Simulation summary

Formula	Symmetry	Theory	Result
LaPd₂Al	R3̄m	SCAN+rVV10	conventional cell volume (hexagonal axes, Z = 3) 245.5 Å³
Mg₂CuIn₈	P4/mmm	r2SCAN meta-GGA	conventional cell volume (11 atoms) 257.3 Å³
V3P	Pm-3n	SevenNet-0 (machine-learned potential)	conventional cell volume 100.1 Å³; number of atoms in the cell 8
Mn3Cl8	R-3m	r2SCAN+rVV10	conventional cell volume (hexagonal axes) 774.8 Å³; number of formula units Z 3; volume per atom 23.48 Å³
AlB₆N₄As₃	Cm	GFN1-xTB (tight binding)	conventional cell volume 267.0 Å³; number of formula units Z 2
2H-YCuO2	P63/mmc	PET-OMat-S (machine-learned potential)	conventional cell volume 124.5 Å³; number of atoms in the cell 8; volume per atom 15.56 Å³
Tc₄Fe₂AlGe	R3̄m	GGA-PBE	conventional cell volume (hexagonal axes, Z = 3) 325.7 Å³
Ba2SnS4	P21/c	r2SCAN+rVV10	conventional cell volume 804.2 Å³; number of formula units Z 4; volume per atom 28.72 Å³